Simulation summary

At the DFT-r2SCAN level, terbium dodecaboride (TbB12) (Fm-3m, no. 225) shows a unit-cell volume (52 atoms) of 421.2 Å³.
According to DFT-PBE, Au7Ni (Fm-3m, no. 225) has a unit cell volume of 548.7 Å³ and a number of formula units Z of 4.
At the MACE-MPA-0 (machine-learned potential) level, Cu3Ba2ScO7 (Pmmm, no. 47) shows a cell volume (13 atoms) of 173.7 Å³ and a volume per atom of 13.36 Å³.
At the DFT-r2SCAN level, VSi (Pnma, no. 62) shows a unit-cell volume of 105.9 Å³ and a number of formula units Z of 4.
According to DFT-PBE, Sn2InAuLi4 (R-3m, no. 166) has a unit cell volume (hexagonal axes) of 441.3 Å³ and a number of formula units Z of 3.
At the DFT-r2SCAN level, ZnAl2Fe9 (P-3m1, no. 164) shows a volume of the unit cell (12 atoms) of 144.9 Å³.
According to r²SCAN+D3(BJ)-ATM, Rh4Sc4TeS3 (P-43m, no. 215) has a volume of the conventional unit cell of 214.5 Å³ and a number of formula units Z of 1.
At the HISS level, PtRu2 (Immm, no. 71) shows a conventional cell volume of 82.12 Å³, a number of formula units Z of 2 and a volume per atom of 13.69 Å³.
According to DFT-PBE, Co2FeB (Cmcm, no. 63) has a unit-cell volume (Z = 4) of 151.8 Å³.
According to PET-OMat-S (machine-learned potential), SnGe4SSe4 (C2/m, no. 12) has a cell volume of 466.5 Å³ and a number of formula units Z of 2.
At the DFT-r2SCAN level, Zr4Te3Se (Pm, no. 6) shows a volume of the conventional unit cell of 190.2 Å³ and a number of formula units Z of 1.
According to DFT-PBE, Ni9Pt2Fe (P4/mmm, no. 123) has a cell volume of 142.1 Å³ and a number of formula units Z of 1.
At the r²SCAN+rVV10 level, barium bromide iodide (BaIBr) (Pnma, no. 62) shows a unit cell volume (Z = 4) of 442.7 Å³ and a volume per atom of 36.89 Å³.
At the DFT-PBEsol level, PdPt2SbTe (P21/m) shows a cell volume V (Z = 2) of 198.1 Å³.
At the DFT (LDA) level, Cd2ZrO4 (Imma) shows a unit-cell volume (Z = 4) of 386.7 Å³.
At the PET-OMat-S (machine-learned potential) level, Fe2Sb2O7 (C2/m, no. 12) (remark: not the ground state; doubtful: it relaxed to a cell whose proportions differ from the given one's by over 8%) shows a cell volume of 325.4 Å³, a number of formula units Z of 2 and a volume per atom of 14.79 Å³.
According to PET-OMat-S (machine-learned potential), Fe8Ir (I4/mmm, no. 139) has a cell volume V of 201.0 Å³ and a number of atoms in the cell of 18.
At the PET-MAD-S 1.6 (machine-learned potential) level, Zn3BaSi (R3m, no. 160) shows a volume of the unit cell (hexagonal axes) of 340.5 Å³ and a number of atoms in the cell of 15.
According to r²SCAN+rVV10, Ag2HgSiTe3S (Cm) has a cell volume V of 455.8 Å³ and a number of atoms in the cell of 16.
At the PET-OMat-S+D3(BJ) (machine-learned potential) level, Cu2PbSiSe4 (I-4) shows a unit cell volume of 387.1 Å³ and a number of atoms in the cell of 16.
At the DFT-r2SCAN level, Co6Ti5Sc (Immm, no. 71) shows a unit cell volume (Z = 2) of 328.8 Å³ and a volume per atom of 13.70 Å³.
According to DFT-r2SCAN, YEu2LiS4 (Pnma, no. 62) has a conventional cell volume of 757.4 Å³, a number of atoms in the cell of 32 and a volume per atom of 23.67 Å³.
At the PET-OMat-S (machine-learned potential) level, SiGeO4 (P21, no. 4) shows a unit-cell volume (12 atoms) of 193.6 Å³.
At the DFT-r2SCAN level, L10 PdMn shows a volume of the conventional unit cell (2 atoms) of 29.38 Å³.
At the DFT-r2SCAN level, HfPtO4 (Imma, no. 74) shows a volume of the unit cell (24 atoms) of 278.2 Å³ and a volume per atom of 11.59 Å³.
At the MACE-MPA-0 (machine-learned potential) level, Ga3YSc2N6 (Pm, no. 6) shows a unit cell volume (Z = 1) of 135.6 Å³ and a volume per atom of 11.30 Å³.
At the DFT-r2SCAN level, VAuO4 (C2/c, no. 15) shows a unit cell volume (24 atoms) of 369.1 Å³.
According to CHGNet 0.3.0 (machine-learned potential), lutetium(III) oxide (Lu2O3) (R-3, no. 148) has a unit-cell volume (hexagonal axes, 30 atoms) of 433.3 Å³.
At the DFT-r2SCAN level, ThNa2F6 (P-31m, no. 162) shows a conventional cell volume (9 atoms) of 139.5 Å³.
At the PET-OMat-S (machine-learned potential) level, gamma-phosphorus(V) nitride shows a cell volume (16 atoms) of 154.8 Å³.
According to DFT-PBEsol, MnP-type zirconium monotelluride has a unit cell volume (Z = 4) of 189.8 Å³.
At the r²SCAN+rVV10 level, Rb2GeCl6 (Fm-3m, no. 225) shows a unit cell volume of 947.5 Å³ and a number of formula units Z of 4.